{"compound": "AlS₂", "space_group": "P-3m1", "method": "r2SCAN meta-GGA", "spin polarisation of the current, negative for the minority spin [%]": 0.00, "lowest plasma frequency of any direction [eV]": 3.92, "highest plasma frequency of any direction [eV]": 6.28, "resistivity times mean free path [10⁻¹⁶ Ω m²]": 11.4, "resistivity times mean free path, along the best axis [10⁻¹⁶ Ω m²]": 7.3, "resistivity times mean free path, along the worst axis [10⁻¹⁶ Ω m²]": 16.0}